{"compound": "BaPb3SnS5 (barium lead tin sulfide)", "space_group": "R3m", "method": "r2SCAN+rVV10", "formation energy [eV per atom]": -0.95}
{"compound": "AgZn2GaSe4 (silver zinc gallium selenide)", "space_group": "I-4", "method": "r2SCAN, with polar phonons by Feynman's polaron", "mass of the electrons' large polaron [mₑ]": 0.113}
{"compound": "B2NP", "space_group": "P-4m2", "system": "(001) biaxial strain, ε = -1.5%", "method": "PBEsol", "elastic constant C13 [GPa]": 135.9, "elastic constant C33 [GPa]": 515.0, "elastic constant C44 [GPa]": 250.8, "energy relative to the unstrained cell [meV/atom]": 6.332, "mean in-plane stress, positive in tension [GPa]": -8.053, "Poisson's ratio (Hill average)": 0.166}
{"compound": "U2PN", "space_group": "P63/mmc", "method": "r2SCAN+rVV10", "remark": "the crystal is unstable", "energy given off in reacting with ice [eV per molecule]": 4.64}